Simulation summary

When Hf2ZrO3 [P-62m] (temperature: 300) is calculated with Boltzmann equation in the hybrid HSE06 (remark: k-mesh untested), the directionally averaged HSE06 κ_L at 300 K is 25.2 W/mK, the lattice thermal conductivity along the least conductive direction at 300 K (BTE, HSE06) is 23.30 W/mK and the lattice thermal conductivity anisotropy ratio κ_max/κ_min at 300 K (BTE, HSE06) is 1.12.